Crystal; Space group; Method; Remark; Total spin moment per formula unit [μB]
RbSmSe2; R-3m; BEEF-vdW; other calculations of this phase find no net moment; 5.0
Pd3In; Pm-3m; r2SCAN; -; 0.00